Simulation summary

| Crystal | Space group | Functional | Remark | Result |
|---|---|---|---|---|
| Ba₂AuSi | R3m | OFR2 | - | cell volume V (hexagonal axes) 455.7 Å³; number of atoms in the cell 12; volume per atom 37.97 Å³ |
| SrHfF₆ | R-3m | r2SCAN+rVV10 | - | cell volume V (hexagonal axes, Z = 3) 331.4 Å³ |
| PbClBr | P3m1 | rVV10 | - | cell volume V 99.29 Å³; number of atoms in the cell 3; volume per atom 33.10 Å³ |
| Mn3Co2IrGe6 | Cmmm | DFT (PBEsol) | - | cell volume V 349.1 Å³; number of formula units Z 2 |
| GaGe₂Sb | I-42d | SevenNet-l3i5 (machine-learned potential) | - | cell volume V (Z = 4) 429.5 Å³ |
| FrPdH₂ | Cmcm | PET-MAD-S 1.6 (machine-learned potential) | doubtful: it relaxed to a cell whose proportions differ from the given one's by over 8% | cell volume V (16 atoms) 386.8 Å³ |
| Hf₅Ru₄Ni | P4/mmm | MACE-MPA-0 (machine-learned potential) | - | cell volume V 168.9 Å³; number of formula units Z 1; volume per atom 16.89 Å³ |
| Sb4Se2S | R-3m | r2SCAN+D4 | - | cell volume V (hexagonal axes, Z = 3) 589.5 Å³ |